Computed values

DFT-PBEsol predicts that CaIn2Te in I4/mmm (wavelength: 633, thickness: 10) has a plasma energy (minimum over polarisation directions) of 2.80 eV, a second-highest principal plasma energy divided by the highest of 1, a R at 633 nm of 62 %, a −ε1/ε2 at 633 nm of 0.15, a color coordinate L* of 84 and a red–green coordinate a* of -3.
DFT-PBEsol gives RbPt2B2 in C2/m (wavelength: 633, thickness: 10) a plasma energy (minimum over polarisation directions) of 0.90 eV, a transparency bandwidth above the lowest plasmon energy of 1.13 eV, a R at 633 nm of 19 %, a −ε1/ε2 at 633 nm of 0.00, a color coordinate L* of 54 and a red–green coordinate a* of 1.
r2SCAN+rVV10 predicts that AgSrO2 in P4/mmm has a plasma energy (minimum over polarisation directions) of 0.73 eV, a solar absorption efficiency of a flat surface of 52 %, a −ε1/ε2 at 633 nm of 0.48 and a R at 633 nm of 52 %.
DFT (r2SCAN) gives half-Heusler MgNiSb in F-43m a plasma energy (minimum over polarisation directions) of 5.88 eV, a solar absorption efficiency of a flat surface of 45 %, a −ε1/ε2 at 555 nm of 0.00, a R at 555 nm of 10 %, a visible light transmittance of a film 10 nm thick of 76 % and a polarization contrast in reflectance at 555 nm of 0 points.